Calculations on cubic CsBaRhF6 (cesium barium rhodium fluoride) (F-43m) with r2SCAN yield an energy above hull of 29 meV/atom, a cohesive energy of 4.41 eV/atom and a density of 5.36 g/cm³.
Calculations on hexagonal Ba2CuZn2P3 (barium copper zinc phosphide) (P63/mmc) with r2SCAN yield an energy above hull of 27 meV/atom, a cohesive energy of 3.47 eV/atom and a density of 5.17 g/cm³.